Simulation summary

bismuth copper oxide (BiCuO₃) in Pnma, (001) facet, outermost layer Bi (out of Bi₂Cu₂), subsurface 2 O, O, BiCu₂ (out of Bi₂Cu₂) and O, from the bulk band edges; HSE06; conduction band minimum below the vacuum level: 2.61 eV
AgCuCdSiTe₄(103) slab in I-4, outermost layer Ag, subsurface Te, from the bulk band edges; HSE06; conduction band minimum below the vacuum level: 4.09 eV
Tl2Cu(SeO4)2·6H2O in P21/c, (100) surface, ending in 2 O over Tl, from the bulk band edges; r2SCAN; conduction band minimum below the vacuum level: 4.60 eV
T-yttrium tantalate(001) slab, outermost layer 2 O, subsurface YTa, from the bulk band edges; HSE06; conduction band minimum below the vacuum level: 2.51 eV
PdH₂S₄O₁₄(001) slab in P2₁/c, outermost layer O, subsurface O and O, from the bulk band edges; HSE06; conduction band minimum below the vacuum level: 5.06 eV
Nb-Ru-Pt-Sn compound Nb₂RuPtSn₂ in I-42d, (101) facet, outermost layer a half layer of Pt, subsurface NbSn and Pt, from the bulk band edges; r2SCAN; conduction band minimum below the vacuum level: 4.02 eV
rubidium sodium titanium oxide (Rb₃NaTiO₄) in P2₁/c, (100) facet, outermost layer Rb, subsurface O, from the bulk band edges; r2SCAN; conduction band minimum below the vacuum level: -0.60 eV
Mg2TaN3 in Cmc21, (110) surface, ending in MgN over MgTaN, from the bulk band edges; HSE06; conduction band minimum below the vacuum level: 1.39 eV
sodium palladium oxide (Na₂PdO₃) in C2/m, (10-1) facet, outermost layer O, subsurface Na₂PdO, from the bulk band edges; HSE06; conduction band minimum below the vacuum level: 3.01 eV
ordered Mg₀.₇₅Zn₀.₂₅O(01-12) slab in R-3m, outermost layer a half layer of O, subsurface a half layer of Mg, a half layer of O and MgZn, from the bulk band edges; HSE06; conduction band minimum below the vacuum level: 2.91 eV
corundum-type Mg₄Ta₂O₉(10-10) slab, outermost layer Mg₂O₂, subsurface O, from the bulk band edges; r2SCAN; conduction band minimum below the vacuum level: 1.53 eV
Ag2InBS4 in I-4, (100) surface, 11.1 Å film; r2SCAN; conduction band minimum below the vacuum level: 3.61 eV
CsNaZnS2 in C2/c, (001) surface, 8.2 Å film; LDA; conduction band minimum below the vacuum level: 2.61 eV
C₁₂H₈Hg₂I₄N₆(111) slab in P-1, outermost layer I (out of C₂N₂I), subsurface I, Hg, 2 H, H, C₂N₂ (out of C₂N₂I) and CN, from the bulk band edges; HSE06; conduction band minimum below the vacuum level: 5.08 eV
barium fluoride (BaF₃) in Pmmn, (001) facet, outermost layer 2 F, subsurface Ba, from the bulk band edges; r2SCAN; conduction band minimum below the vacuum level: 6.83 eV
ordered AlP₀.₅As₀.₅(110) slab in I-42d, film 3.9 angstroms in thickness; PBEsol; conduction band minimum below the vacuum level: 3.83 eV
NbS₂Cl₂(001) slab in C2/m, outermost layer S, subsurface 2 Cl, S and 2 Nb, from the bulk band edges; HSE06; conduction band minimum below the vacuum level: 3.73 eV
Sn2Ge3C in P3m1, (11-20) surface, 3.9 Å film; HSE06 (remark: doubtful: this k-mesh is coarse for a metal); conduction band minimum below the vacuum level: 4.02 eV
lithium hexafluorobismuthate(0001) slab in R-3, outermost layer a half layer of Li, subsurface 3 F, from the bulk band edges; r2SCAN; conduction band minimum below the vacuum level: 6.11 eV
GeAsTe3 in P-31m, (10-13) surface, ending in Te over Te, half a plane of Ge, Te, As, Te and Te, from the bulk band edges; r2SCAN+rVV10; conduction band minimum below the vacuum level: 4.35 eV
GeB3 in Imma, (110) surface, ending in B over 2 B, from the bulk band edges; r2SCAN; conduction band minimum below the vacuum level: 3.11 eV
CaZn7O8 in P3m1, (10-10) surface, ending in Zn2O over O, from the bulk band edges; HSE06; conduction band minimum below the vacuum level: 4.52 eV
C₂H₅CuINS(11-20) slab in P31c, outermost layer H, subsurface 2 H, from the bulk band edges; HSE06; conduction band minimum below the vacuum level: 2.10 eV
gamma-copper pyrovanadate(001) slab, outermost layer a half layer of Cu, subsurface O, 2 O and V, from the bulk band edges; r2SCAN; conduction band minimum below the vacuum level: 5.67 eV
Cu2InO4 in I41/a, (110) surface, ending in O over In, from the bulk band edges; r2SCAN; conduction band minimum below the vacuum level: 5.87 eV
InAlPSb(11-20) slab in P3m1, film 4.2 angstroms in thickness; mBEEF; conduction band minimum below the vacuum level: 3.80 eV
YH3 in P63cm, (11-20) surface, ending in half a plane of H over 3 H, from the bulk band edges; r2SCAN; conduction band minimum below the vacuum level: 4.35 eV
strontium lanthanum silver selenide (SrLaAgSe₃) in P2₁/m, (100) facet, film 22.9 angstroms in thickness; LDA; conduction band minimum below the vacuum level: 4.29 eV
Mg3Nb6O11 in P-3m1, (0001) surface, ending in Mg over Mg and 3 O, from the bulk band edges; HSE06; conduction band minimum below the vacuum level: 2.72 eV
Li2MgTiO4 in I-4m2, (100) surface, 4.0 Å film; r2SCAN+D3(BJ)-ATM; conduction band minimum below the vacuum level: 1.93 eV
cesium nonachlorodithallate(III) in R-3c, (01-12) facet, outermost layer a half layer of CsCl, subsurface 2 Cl, from the bulk band edges; HSE06; conduction band minimum below the vacuum level: 4.47 eV
FeC₆H₂O₄N₂·2H₂O(110) slab in P-1, outermost layer O, subsurface 2 H, from the bulk band edges; r2SCAN+rVV10; conduction band minimum below the vacuum level: 4.90 eV